Simulation summary

According to r2SCAN+rVV10, Tl<sub>2</sub>MnCl<sub>4</sub> (I4/mmm) has a largest atomic magnetic moment of 4.34 μ_B, a magnetization of 0.00 T and a min(E<sub>non</sub>-FM) − E<sub>FM</sub> of -61 meV per magnetic atom.

According to r2SCAN+U+rVV10, Fe(NO<sub>3</sub>)<sub>2</sub> (C2/c) has a largest atomic magnetic moment of 3.47 μ_B, a magnetization of 0.00 T and a min(E<sub>non</sub>-FM) − E<sub>FM</sub> of -4 meV per magnetic atom.

At the r2SCAN level, Ni-lizardite (Ni<sub>3</sub>Si<sub>2</sub>O<sub>5</sub>(OH)<sub>4</sub>) (remark: the magnetic order is undecided) shows a largest atomic magnetic moment of 1.67 μ_B, a magnetization of 0.40 T and a min(E<sub>non</sub>-FM) − E<sub>FM</sub> of 0.0 meV per magnetic atom.

According to r2SCAN, Mn<sub>2</sub>Ru<sub>2</sub>Al (I4/mmm) has a largest atomic magnetic moment of 3.45 μ_B, a magnetization of 0.00 T, a spin polarization ratio at the Fermi energy (absolute value) of 0.00 % and a min(E<sub>non</sub>-FM) − E<sub>FM</sub> of -213 meV per magnetic atom.